Simulation summary

compound; symmetry; functional; result
La2MoN3; Immm; r2SCAN meta-GGA; "unit cell volume 190.1 Å³; number of formula units Z 2"
AgHgSeCl; Pbam; r²SCAN+rVV10; unit cell volume (Z = 4) 412.6 Å³
Au2RuMoO6; P-1; r2SCAN meta-GGA; "unit-cell volume 516.4 Å³; number of formula units Z 4; volume per atom 12.91 Å³"
Sr2SeH2; I4/mmm; DFT (PBEsol); unit-cell volume (10 atoms) 195.8 Å³
KLu2Te4; R-3m; r2SCAN meta-GGA; cell volume V (hexagonal axes, 21 atoms) 723.9 Å³
Nb4SeS7; P3m1; r²SCAN+D3(BJ); "unit-cell volume 236.3 Å³; number of formula units Z 1; volume per atom 19.69 Å³"
La4O5Te; I-4; r2SCAN meta-GGA; "volume of the unit cell 399.8 Å³; number of atoms in the cell 20"
Cs2PbSnI6; Pmc21; DFT (PBE); volume of the conventional unit cell (Z = 2) 973.0 Å³
Au2Ti6N5; R-3m; r2SCAN meta-GGA; "volume of the unit cell (hexagonal axes, Z = 3) 439.9 Å³; volume per atom 11.28 Å³"
MgHg2ZnTe4; P-4m2; r2SCAN meta-GGA; "cell volume V 265.7 Å³; number of atoms in the cell 8"
Mo5ReSbTe7; P1; r2SCAN meta-GGA; "unit cell volume 365.5 Å³; number of atoms in the cell 14"
RbOsF6; R-3m; PBEsol0; "unit cell volume (hexagonal axes, Z = 3) 395.4 Å³; volume per atom 16.48 Å³"